Q: What does r2SCAN+rVV10 give for tetragonal PuSr3Te4 (space group P4/mmm)?
A: The formation energy per atom is -1.86 eV per atom.